Calculated properties

We ran r2SCAN+rVV10 on C6H18F4O2P2Si [P21/c, monoclinic] and found that its average volume of hydrogen atoms by Bader partitioning is 6.1 Å^3, its average volume of silicon atoms by Bader partitioning is 2.4 Å^3, its average volume of carbon atoms by Bader partitioning is 12.8 Å^3, its average volume of phosphorus atoms by Bader partitioning is 4.8 Å^3, its average volume of oxygen atoms by Bader partitioning is 15.1 Å^3 and its average volume of fluorine atoms by Bader partitioning is 14.8 Å^3.